DFT results

hybrid DFT (HSE06) gives molybdenum monoarsenide (P-6m2, #187) a conventional cell volume of 31.51 Å³ and a number of atoms in the cell of 2.

Stillinger-Weber (force field) predicts that Cd2TeSe (P-4m2, #115) has a conventional cell volume of 122.9 Å³ and a number of formula units Z of 1.

DFT (r2SCAN) gives Ca2HgZnTe4 (R3m, #160) a conventional cell volume (hexagonal axes) of 902.4 Å³ and a number of formula units Z of 3.

DFT (r2SCAN) predicts that LuOsGe (P-62m, #189) has a conventional cell volume of 155.2 Å³ and a number of atoms in the cell of 9.